Simulation summary

| Formula | Symmetry | Theory | Remark | Result | experimental value |
|---|---|---|---|---|---|
| BaCa2V2O8 | R-3 | r2SCAN | - | CV at 50 K 46 J/(mol K); CV at 100 K 117 J/(mol K); CV at 200 K 203 J/(mol K); CV at 298 K 247 J/(mol K); CV at 600 K 298 J/(mol K); CV at 1000 K 313 J/(mol K) | - |
| LaMnCuC | P4/nmm | r2SCAN | - | distance to the convex hull 148 meV per atom; cohesive energy of the solid 4.77 eV/atom; total DOS at the Fermi energy 0.31 per eV per atom; bare electronic specific heat coefficient γ 2.92 mJ/(mol K²); mass density 7.11 g/cc | - |
| Ba2SrMnO6 | Fm-3m | PBEsol+DMFT | - | Sommerfeld parameter γ 43.04 mJ/(mol K²) | - |
| SiSSe | I2₁2₁2₁ | PBEsol | - | lowest q = 0 optical phonon frequency ν_opt (minus sign if imaginary) 65.98 cm⁻¹; average linear CTE at 300 K 11.23 ppm/°C; macroscopic Grüneisen parameter at 300 K 0.521; isobaric heat capacity Cp at T = 300 K 64.50 J/(mol K); entropy S at T = 298.15 K 85.38 J/(mol K) | - |
| δ-Ni₂Al₃ | - | r2SCAN | - | lattice vibrational entropy at 50 K 3.5 J/(mol K); lattice vibrational entropy at 100 K 22.5 J/(mol K); lattice vibrational entropy at 200 K 73.0 J/(mol K); lattice vibrational entropy at 298 K 114.0 J/(mol K); lattice vibrational entropy at 600 K 195.0 J/(mol K); lattice vibrational entropy at 1000 K 257.0 J/(mol K) | standard entropy 136.5 J/(mol K) (δ, 298 K) |
| Nb4N5 | I4/m | r2SCAN, harmonic | - | ratio of the frequencies just above and just below the lowest phonon gap in r2SCAN (1 for a gapless spectrum) 1.19; r2SCAN ZPE 69.9 meV per atom; entropy of lattice vibrations at 298 K at the r2SCAN level 160.2 J/(mol K) | - |
| DyPtAl | Pnma | r2SCAN | 4f levels left out | distance to the convex hull 0.0 meV per atom; total DOS at the Fermi energy 0.44 per eV per atom; bare electronic specific heat coefficient γ 3.15 mJ/(mol K²); mass density 10.94 g/cc; ΔHf (incl. SOC) -1.251 eV/atom | - |
| Sc₃In₂AlN₆ | P2/m | PET-OMAD-S (machine-learned potential) | - | lowest q = 0 optical phonon frequency ν_opt (minus sign if imaginary) 121.4 cm⁻¹; average linear CTE at 300 K 10.05 ppm/°C; macroscopic Grüneisen parameter at 300 K 2.017; isobaric heat capacity Cp at T = 300 K 241.9 J/(mol K); entropy S at T = 298.15 K 225.8 J/(mol K) | - |